DFT results

rock-salt PbSe [Fm-3m]
functional: PET-OMAD-S (machine-learned potential)
volume of the unit cell: 227.5 Å³
number of atoms in the cell: 8

Sr2Pd3Au3Ga2 [C2/m]
functional: r²SCAN
volume of the unit cell (20 atoms): 412.8 Å³
volume per atom: 20.64 Å³

LaAu4Ag2 [I4/mmm, #139]
functional: r²SCAN
volume of the unit cell (Z = 2): 283.4 Å³
volume per atom: 20.24 Å³

HfRhCu2 [I4/mmm, #139]
functional: r²SCAN
volume of the unit cell: 113.8 Å³
number of formula units Z: 2

HfCrC [Pnma, #62]
functional: PBEsol
volume of the unit cell (12 atoms): 154.2 Å³
volume per atom: 12.85 Å³

Hf4Ni4PbSi3 [P-43m, #215]
functional: PBEsol
volume of the unit cell: 197.6 Å³
number of atoms in the cell: 12

Ru2Ni [P-3m1, #164]
functional: LDA
volume of the unit cell (Z = 1): 36.77 Å³

CdSiN2 [I-42d, #122]
functional: PBEsol
volume of the unit cell: 188.0 Å³
number of atoms in the cell: 16